DFT results

Formula & Space group & Case & Theory & Result \\
\hline
LaZrZn4 & No. 191 & - & r2SCAN meta-GGA & first-neighbor distance r(Zn–Zn) 2.51 Å; first-neighbor distance r(Zr–Zn) 2.89 Å; first-neighbor distance r(La–Zn) 3.37 Å \\
Zr (zirconium) & No. 166 & - & r2SCAN meta-GGA & CIE L* 81; colour parameter a* 1; CIELAB b* 1; chroma in the CIE L*a*b* colour space 1 \\
cubic zirconium(IV) oxide & No. 225 & electrons as charge carriers & HSE06+SOC & Seebeck coefficient S at T = 600 K and doping concentration 1e+18 cm⁻³ -645 uV/K; Seebeck coefficient S at T = 600 K and doping concentration 1e+19 cm⁻³ -447 uV/K; Seebeck coefficient S at T = 600 K and doping concentration 1e+20 cm⁻³ -254 uV/K; Seebeck coefficient S at T = 600 K and doping concentration 1e+21 cm⁻³ -103 uV/K \\
USiAsO & Pmmn & - & r2SCAN meta-GGA & electron occupation of the 6d subshell per uranium atom 1.8; mean energy of the filled uranium 6d states measured from the Fermi level -4.94 eV; electron occupation of the 5f subshell per uranium atom 2.9; mean energy of the filled uranium 5f states measured from the Fermi level -1.16 eV; electron occupation of the 3p subshell per silicon atom 2.3; mean energy of the filled silicon 3p states measured from the Fermi level -3.52 eV \\
Ba5B4O10F2 & C2/c & (100) surface, ending in half a plane of Ba over O, from the bulk band edges & HSE06 hybrid DFT & surface ionisation energy 4.34 eV \\
HfMnSn2 & No. 65 & - & r2SCAN meta-GGA & D_calc 8.96 g/cm^3; signed distance to the hull of all other phases (positive above) 165 meV atom⁻¹; atomisation energy per atom 4.09 eV/atom; electronic DOS g(EF) 0.52 per eV per atom \\
Mn2Fe3Co2 & No. 8 & [010], [001] shear strain component = +3.6% & HSE06 hybrid DFT & density of electronic states g(E) within roughly 0.2 eV on either side of the Fermi level 0.274 states/eV per atom; spin polarization ratio near the Fermi energy -30.79 %; max. atomic spin moment ms 3.578 Bohr magnetons \\
URu3B2 & No. 191 & - & r2SCAN meta-GGA & mean interband ε″ (800–2500 nm) 40 \\
CsRbIrCl4Br2 & No. 119 & +1.2% biaxial strain parallel to (001) & r2SCAN meta-GGA & strain component in the direction normal to (001) -1.495 % \\
Sr2AuZn7 & No. 115 & - & r2SCAN meta-GGA & interband part of Im ε(ω) at a photon energy of 0.5 eV 89; interband part of Im ε(ω) at a photon energy of 0.75 eV 45; interband part of Im ε(ω) at a photon energy of 1 eV 34; interband part of Im ε(ω) at a photon energy of 1.25 eV 29; interband part of Im ε(ω) at a photon energy of 1.5 eV 23; interband part of Im ε(ω) at a photon energy of 2 eV 12 \\
SrB2Se6 & No. 36 & - & r2SCAN meta-GGA & explicit (electron-phonon) part of the temperature derivative of the energy gap at 300 K -0.96 meV/K; band gap ZPR at fixed lattice parameters -155 meV; electron-phonon renormalization of the band gap at 300 K (fixed lattice) -368 meV \\
CsKH2Br4 & No. 97 & - & SevenNet-0+D3(BJ) (machine-learned potential) & lowest q = 0 optical phonon frequency ν_opt (minus sign if imaginary) -487.9 cm⁻¹ \\